Formula & Space group & System & Functional & Remark & Result & experimental value \\
\hline
SnSiGe2 & Pmm2 & - & PET-OMat-S (machine-learned potential) & - & average lattice thermal conductivity at 300 K 35.60 W/m-K; average κ$_{L}$ at 300 K (isotopically pure) 38.99 W/m-K & - \\
Sb$_{2}$Se$_{3}$ & P2$_{1}$/m & - & r²SCAN + SOC & The undoped crystal's own electrons and holes change the coefficient by 10 μV/K or more up to 10¹⁸ per cm³ at 600 K and up to 10¹⁹ at 900 K, and the second set's often at heavier doping and lower temperature too. Those values hang on the gap, and on giving electrons and holes the same relaxation time. r2SCAN usually makes a gap too narrow. HSE06 gives these bands a gap of 0.42 eV & intrinsic σ/τ at 300 K 0.010 ×10¹⁸ per Ω m s; intrinsic σ/τ at 600 K 0.28 ×10¹⁸ per Ω m s; intrinsic σ/τ at 900 K 1.1 ×10¹⁸ per Ω m s & - \\
ordered In$_{0.5}$Ga$_{0.5}$F$_{3}$ & R$\bar{3}$ & - & DFT-PBEsol & - & modulus of rigidity (Hill average) 30.25 GPa; isotropic Young's modulus in the Voigt–Reuss–Hill (VRH) scheme 65.30 GPa; C11 57.00 GPa; C12 -13.94 GPa; C13 24.93 GPa & - \\
BaLa$_{2}$Se$_{4}$ (barium lanthanum selenide) & I$\bar{4}$2d & - & r²SCAN+rVV10 & - & ΔH$_{f}$ -2.4 eV/atom & - \\
GeO$_{2}$ glass & - & Y dopant on a Ge site & DFT-HSE06 & this method failed its lab check; a learned potential made the glass & std. dev. of the 0/-1 charge transition level (above VBM, over sites) 0.26 eV & - \\
YRhAs & Pnma & - & DFT-r2SCAN & - & DOS at the Fermi level 0.67 per eV per atom & - \\
Co-Au-Sn compound CoAu$_{2}$Sn$_{2}$ & P3m1 & - & DFT-HSE06 & - & lowest zone-center optical phonon frequency (negative if imaginary) 61.94 cm^-1 & - \\
hexagonal-diamond Ge & P6$_{3}$/mmc & +3% shear strain between [0001] and [1-100] & DFT-PBEsol & - & strain energy 2.382 meV per atom; shear stress 1.125 GPa & - \\
rock-salt TbSe & Fm-3m & - & DFT-r2SCAN & - & mean Bader atomic volume of terbium 17.8 Å^3; mean Bader atomic volume of selenium 30.1 Å^3 & - \\
δ-NiIn & Pm$\bar{3}$m & - & DFT-r2SCAN & - & calculated E$_{g}$ 0.0 eV & - \\
Na2YAsO4 & P2/m & - & DFT-r2SCAN & - & atomic volume 13 A^3/atom & - \\
RbAgNpSe$_{3}$ (rubidium silver neptunium selenide) & Cmcm & - & r²SCAN+rVV10 & - & energy above the convex hull 0.0 meV per atom; cohesion energy 4.16 eV/atom; ρ 6.55 g/cm³ & - \\
SmDyS$_{2}$I$_{2}$ & Pmm2 & - & r²SCAN+rVV10 & - & effective mass of holes in the c direction 0.75 m₀; m$_{h}$* along a 1.1 m₀; b-axis hole mass m$_{h}$,b 1.6 m₀ & - \\
AgV$_{2}$(PO$_{4}$)$_{3}$ & R$\bar{3}$c & - & r²SCAN+U & - & principal EFG component V$_{zz}$ at the Ag site -5.66 ×10²¹ V/m²; EFG asymmetry parameter η at the Ag site 0.00; principal EFG component V$_{zz}$ at the V site -10.9 ×10²¹ V/m²; EFG asymmetry parameter η at the V site 0.00; magnitude of the V quadrupole coupling constant 13.7 MHz; highest NQR transition frequency for V 2.93 MHz & - \\
ordered GaP$_{0.75}$As$_{0.25}$ & P3m1 & -0.5% biaxial strain in the (11-20) plane & DFT (LDA) & - & calculated E$_{g}$ 0.9 eV & GaP0.75As0.25 (alloy, F-43m): band gap = 2.12 eV (300 K, indirect, single-crystal epitaxial film, optical measurement) \\
Ba-Pt-Ga compound BaPt$_{2}$Ga$_{4}$ & Immm & - & DFT-r2SCAN & - & lightness (L*) 79; CIELAB red-green coordinate a* 2; CIELAB b* 14; C* value in CIELAB color space 14 & - \\
Ce$_{4}$Si$_{2}$O$_{7}$Se$_{3}$ & I4$_{1}$/amd & - & DFT-r2SCAN & - & magnetic moment per atom 0.0 μB per atom & - \\
Ba$_{3}$Cu$_{2}$Sb$_{4}$ (barium copper antimonide) & C2/m & - & DFT-HSE06 & - & calculated E$_{g}$ 0.0 eV & - \\
(100) Pb$_{4}$SnSSe$_{4}$ surface & I4/m & 9.5 Å film & EV93 & - & surface ionization energy 4.1 eV & - \\
La-Y-Ru compound LaYRu & P2$_{1}$/c & - & DFT-r2SCAN & - & principal EFG component V$_{zz}$ at the La site 12.2 ×10²¹ V/m²; EFG asymmetry parameter η at the La site 0.52; magnitude of the La quadrupole coupling constant 61.0 MHz; highest NQR transition frequency for La 12.7 MHz; principal EFG component V$_{zz}$ at the Y site 8.00 ×10²¹ V/m²; EFG asymmetry parameter η at the Y site 0.56 & - \\
Pt$_{8}$AlSnGe$_{6}$ (platinum aluminum tin germanide) & Pm & - & DFT-r2SCAN & - & bulk modulus 158 GPa & - \\
SnBSe$_{3}$ & P1 & at 600 K & r²SCAN+rVV10 & - & frequency at 50% cumulative lattice thermal conductivity for 100 nm grains 28 cm^-1; frequency at 90% cumulative lattice thermal conductivity for 100 nm grains 154 cm^-1 & - \\
ordered Zn$_{2}$SbI$_{0.5}$Br$_{0.5}$ & I$\bar{4}$ & on the lattice of Zn4As2IBr & DFT-r2SCAN & - & lowest zone-center optical phonon frequency (negative if imaginary) 26.74 cm^-1; mean electronic dielectric constant ε$_{∞}$ 7.870; direction-averaged n(0) 2.805 & - \\
Sc$_{4}$GaSnC$_{2}$ (scandium gallium tin carbide) & P$\bar{6}$m2 & - & DFT-r2SCAN & - & mean Bader atomic volume of scandium 10.9 Å^3; mean Bader atomic volume of gallium 29.8 Å^3; mean Bader atomic volume of tin 32.8 Å^3; mean Bader atomic volume of carbon 17.8 Å^3 & - \\